r2SCAN+D4 predicts that SiHBr [Pmmn] has a formation energy of -0.34 eV/atom.

DFT-r2SCAN predicts that rhombohedral Be4TcC3 [R-3m] has a formation energy of -0.04 eV/atom.

DFT-r2SCAN predicts that cubic Tl3PtRb [Pm-3m] has a formation energy of -0.09 eV/atom.

HSE06+D3 gives CaLu2Se4 [R-3m] a formation energy of -2.10 eV/atom.

DFT-HSE06 predicts that hexagonal BiBaK [P63/mmc] has a formation energy of -0.86 eV/atom.

DFT-r2SCAN predicts that Hf5Re2 [P63/mmc] has a formation energy of -0.09 eV/atom.

MACE-MPA-0 (machine-learned potential) gives wurtzite CdTe a formation energy of -0.49 eV/atom. Experimentally, CdTe (F-43m) has a formation enthalpy of -100.7 kJ/mol (298.15 K, calorimetry).

r2SCAN+rVV10 gives PbSnF4 [P2/c] a formation energy of -2.54 eV/atom.

r2SCAN+rVV10 gives K2PbH2S3 [P1] a formation energy of -0.82 eV/atom.

DFT-r2SCAN predicts that tetragonal CrCs3O4Cl [I4/mcm] has a formation energy of -2.11 eV/atom.

DFT-r2SCAN gives rhombohedral MnNi2TeO6 [R3] a formation energy of -1.32 eV/atom.

r2SCAN+rVV10 gives ScC2O3 [C2/m] a formation energy of -1.84 eV/atom.